{"compound": "BiMnO3", "space_group": "C2/c", "method": "RPBE", "net moment per formula unit [μB]": 4.0}
{"compound": "Ca5Pu3N8", "space_group": "R-3m, no. 166", "method": "DFT (r2SCAN)", "total magnetic moment per formula unit [μB]": 10.00}
{"compound": "CrNi14Cu", "space_group": "P4/mmm, no. 123", "method": "DFT (r2SCAN)", "total magnetic moment per formula unit [μB]": 5.72}
{"compound": "BaGd2S3", "space_group": "C2/m", "method": "HISS", "net magnetic moment [μB per formula unit]": 0.00}
{"compound": "Mn3Fe2Ge3", "space_group": "P63/mcm", "method": "DFT (r2SCAN)", "net moment [μB/formula unit]": 14.55}
{"compound": "Sc4GeTe3", "space_group": "Cmmm, no. 65", "method": "DFT-PBEsol", "total magnetic moment [μB per formula unit]": 0.00}
{"compound": "Pb2P2S6", "space_group": "P21/c", "method": "r2SCAN+rVV10", "magnetic moment per formula unit [μB]": 0.00}
{"compound": "AuInSe2", "space_group": "I-42m, no. 121", "method": "r2SCAN+rVV10", "total magnetic moment [μB/formula unit]": 0.00}
{"compound": "La3AuSi3", "space_group": "Imm2, no. 44", "method": "DFT (r2SCAN)", "magnetic moment per formula unit [μB]": 0.00}
{"compound": "Ni3InPbS2", "space_group": "R-3m, no. 166", "method": "DFT-PBEsol", "total spin moment [μB/formula unit]": 0.00}
{"compound": "Na2SiN2", "space_group": "P42/mcm, no. 132", "method": "hybrid DFT (HSE06)", "net moment m per formula unit [μ_B]": 0.00}
{"compound": "Ag4HgGe2S7", "space_group": "Cc, no. 9", "method": "DFT (r2SCAN)", "magnetic moment [μB/formula unit]": 0.00}